{"compound": "ReW₃S₇Te", "space_group": "P3m1", "method": "rVV10", "cell volume per atom [A^3/atom]": 19.5}